Simulation summary

r²SCAN predicts that Ba$_2$Pd$_6$BAs (space group #166) has a R(450 nm) of 41 %, a R(550 nm) of 48 %, a R(633 nm) of 51 % and a R(650 nm) of 50 %.
r²SCAN gives Y$_3$Cu$_2$Ga (space group #164) a R(450 nm) of 43 %, a R(550 nm) of 44 %, a R(633 nm) of 46 % and a R(650 nm) of 47 %.
r²SCAN gives YIr2CuB (space group P4/mmm) a R(450 nm) of 48 %, a R(550 nm) of 49 %, a R(633 nm) of 48 % and a R(650 nm) of 48 %.
r²SCAN predicts that LuOsB2 (space group Pnma) has a R(450 nm) of 46 %, a R(550 nm) of 47 %, a R(633 nm) of 50 % and a R(650 nm) of 49 %.
r²SCAN predicts that YMgPtAu (space group #216) has a R(450 nm) of 40 %, a R(550 nm) of 58 %, a R(633 nm) of 76 % and a R(650 nm) of 78 %.
r²SCAN predicts that Sr2ZnGa3 (space group Fmmm) has a R(450 nm) of 26 %, a R(550 nm) of 55 %, a R(633 nm) of 64 % and a R(650 nm) of 64 %.
r²SCAN predicts that ScCu2 (space group I4/mmm) has a R(450 nm) of 52 %, a R(550 nm) of 43 %, a R(633 nm) of 44 % and a R(650 nm) of 44 %.
r²SCAN gives VMo$_2$ (space group #63) a R(450 nm) of 58 %, a R(550 nm) of 60 %, a R(633 nm) of 60 % and a R(650 nm) of 61 %.
r²SCAN predicts that La$_2$Pd$_3$Zn (space group #69) has a R(450 nm) of 47 %, a R(550 nm) of 46 %, a R(633 nm) of 46 % and a R(650 nm) of 47 %.
r²SCAN predicts that Ca$_2$LaSbN (space group #123) has a R(450 nm) of 30 %, a R(550 nm) of 21 %, a R(633 nm) of 15 % and a R(650 nm) of 14 %.
r²SCAN gives HfNbGe (space group I4/mmm) a R(450 nm) of 50 %, a R(550 nm) of 57 %, a R(633 nm) of 54 % and a R(650 nm) of 54 %.
r²SCAN gives LaY$_2$Ni$_3$In$_3$ (space group #38) a R(450 nm) of 49 %, a R(550 nm) of 54 %, a R(633 nm) of 56 % and a R(650 nm) of 56 %.